DFT (r2SCAN) run on indium(III) arsenide finished: W_adh with Mg(0001) (DFT, r²SCAN) = 0.84 J m-2, r2SCAN interface energy with Mg(0001) = 0.35 J m-2, ratio of work of adhesion to work of cohesion for the interface with Mg(0001) (DFT-r2SCAN) = 0.684